Task: estimate the HSE06+SOC result for AlB2-type magnesium diboride.
Answer: ratio of electrical conductivity to relaxation time at 300 K without doping 1100 ×10¹⁸ per Ω m s, ratio of electrical conductivity to relaxation time at 600 K without doping 1100 ×10¹⁸ per Ω m s and ratio of electrical conductivity to relaxation time at 900 K without doping 1100 ×10¹⁸ per Ω m s

Q: What does r2SCAN+SOC give for Cd₂HgO₃ (Imm2) (remark: The undoped crystal's own electrons and holes change the coefficient by 10 μV/K or more up to 10²⁰ per cm³ at 300 K, up to 10²⁰ at 600 K and up to 10²¹ at 900 K, and the second set's often at heavier doping and lower temperature too. Those values, of which some even have their sign reversed, hang on the gap, and on giving electrons and holes the same relaxation time. r2SCAN usually makes a gap too narrow. HSE06 gives these bands a gap of 0.29 eV)?
A: The ratio of electrical conductivity to relaxation time at 300 K without doping is 0.88 ×10¹⁸ per Ω m s, the ratio of electrical conductivity to relaxation time at 600 K without doping is 3.5 ×10¹⁸ per Ω m s and the ratio of electrical conductivity to relaxation time at 900 K without doping is 6.7 ×10¹⁸ per Ω m s.

Q: What does r2SCAN+SOC give for BaSr2As4 (Fdd2) (remark: The undoped crystal's own electrons and holes change the coefficient by 10 μV/K or more up to 10¹⁸ per cm³ at 600 K and up to 10¹⁹ at 900 K, and the second set's often at heavier doping and lower temperature too. Those values, of which some even have their sign reversed, hang on the gap, and on giving electrons and holes the same relaxation time. r2SCAN usually makes a gap too narrow. HSE06 gives these bands a gap of 1.11 eV)?
A: The σ_aa/τ at zero doping and T = 600 K is 0.0086 ×10¹⁸ per Ω m s, the σ_aa/τ at zero doping and T = 900 K is 0.19 ×10¹⁸ per Ω m s, the undoped electrical conductivity over relaxation time along the b axis at 600 K is 0.0016 ×10¹⁸ per Ω m s, the undoped electrical conductivity over relaxation time along the b axis at 900 K is 0.036 ×10¹⁸ per Ω m s, the σ_cc/τ at zero doping and T = 600 K is 0.0025 ×10¹⁸ per Ω m s and the σ_cc/τ at zero doping and T = 900 K is 0.060 ×10¹⁸ per Ω m s.

Task: estimate the HSE06+SOC result for Au2HfTe3 (C2/m).
Answer: ratio of electrical conductivity to relaxation time along the highest-conductivity axis at 600 K without doping 0.013 ×10¹⁸ per Ω m s, ratio of electrical conductivity to relaxation time along the highest-conductivity axis at 900 K without doping 0.26 ×10¹⁸ per Ω m s, relaxation-time-normalized conductivity at 600 K (undoped, second-highest principal value) 0.011 ×10¹⁸ per Ω m s, relaxation-time-normalized conductivity at 900 K (undoped, second-highest principal value) 0.19 ×10¹⁸ per Ω m s, undoped σ/τ along the least conducting axis at 600 K 0.0058 ×10¹⁸ per Ω m s and undoped σ/τ along the least conducting axis at 900 K 0.11 ×10¹⁸ per Ω m s

Task: estimate the r2SCAN+SOC result for AlCu₂BSe₄ (I4̄).
Answer: ratio of electrical conductivity to relaxation time at 900 K without doping 8.5e-05 ×10¹⁸ per Ω m s

Task: estimate the r2SCAN+SOC result for PdBaAs₂ (Cmcm) (remark: The undoped crystal's own electrons and holes change the coefficient by 10 μV/K or more up to 10²¹ per cm³ at 300 K, up to 10²¹ at 600 K and up to 10²¹ at 900 K, and the second set's often at heavier doping and lower temperature too. Those values, of which some even have their sign reversed, hang on the overlap, and on giving electrons and holes the same relaxation time. r2SCAN can close a real gap).
Answer: σ_cc/τ at zero doping and T = 300 K 430 ×10¹⁸ per Ω m s, σ_cc/τ at zero doping and T = 600 K 430 ×10¹⁸ per Ω m s and σ_cc/τ at zero doping and T = 900 K 430 ×10¹⁸ per Ω m s

Task: estimate the HSE06+SOC result for Hg₄MgSe₅ (I4̄m2).
Answer: σ_aa/τ at zero doping and T = 300 K 0.0027 ×10¹⁸ per Ω m s, σ_aa/τ at zero doping and T = 600 K 0.16 ×10¹⁸ per Ω m s, σ_aa/τ at zero doping and T = 900 K 0.72 ×10¹⁸ per Ω m s, σ_cc/τ at zero doping and T = 300 K 0.0020 ×10¹⁸ per Ω m s, σ_cc/τ at zero doping and T = 600 K 0.12 ×10¹⁸ per Ω m s and σ_cc/τ at zero doping and T = 900 K 0.54 ×10¹⁸ per Ω m s

Q: What does r2SCAN+SOC give for HgTl₂GeTe₄ (I4̄2m) (remark: The undoped crystal's own electrons and holes change the coefficient by 10 μV/K or more up to 10¹⁹ per cm³ at 300 K, up to 10²⁰ at 600 K and up to 10²⁰ at 900 K, and the second set's often at heavier doping and lower temperature too. Those values, of which some even have their sign reversed, hang on the gap, and on giving electrons and holes the same relaxation time. r2SCAN usually makes a gap too narrow. HSE06 gives these bands a gap of 0.32 eV)?
A: The σ_aa/τ at zero doping and T = 300 K is 0.27 ×10¹⁸ per Ω m s, the σ_aa/τ at zero doping and T = 600 K is 1.8 ×10¹⁸ per Ω m s, the σ_aa/τ at zero doping and T = 900 K is 4.2 ×10¹⁸ per Ω m s, the σ_cc/τ at zero doping and T = 300 K is 0.23 ×10¹⁸ per Ω m s, the σ_cc/τ at zero doping and T = 600 K is 1.6 ×10¹⁸ per Ω m s and the σ_cc/τ at zero doping and T = 900 K is 4.1 ×10¹⁸ per Ω m s.

Q: What does HSE06+SOC give for 2H-GeSi?
A: The ratio of electrical conductivity to relaxation time at 600 K without doping is 0.0014 ×10¹⁸ per Ω m s and the ratio of electrical conductivity to relaxation time at 900 K without doping is 0.053 ×10¹⁸ per Ω m s.

Task: estimate the HSE06+SOC result for β-lead dioxide.
Answer: ratio of electrical conductivity to relaxation time at 300 K without doping 0.76 ×10¹⁸ per Ω m s, ratio of electrical conductivity to relaxation time at 600 K without doping 3.2 ×10¹⁸ per Ω m s and ratio of electrical conductivity to relaxation time at 900 K without doping 6.5 ×10¹⁸ per Ω m s

Task: estimate the HSE06+SOC result for TlSe-type GaInSe₂.
Answer: σ_aa/τ at zero doping and T = 300 K 0.28 ×10¹⁸ per Ω m s, σ_aa/τ at zero doping and T = 600 K 1.6 ×10¹⁸ per Ω m s, σ_aa/τ at zero doping and T = 900 K 3.7 ×10¹⁸ per Ω m s, σ_cc/τ at zero doping and T = 300 K 0.22 ×10¹⁸ per Ω m s, σ_cc/τ at zero doping and T = 600 K 1.5 ×10¹⁸ per Ω m s and σ_cc/τ at zero doping and T = 900 K 3.8 ×10¹⁸ per Ω m s

Task: estimate the r2SCAN+SOC result for AuLaBaTeSe₂ (Cmcm).
Answer: ratio of electrical conductivity to relaxation time at 900 K without doping 0.0016 ×10¹⁸ per Ω m s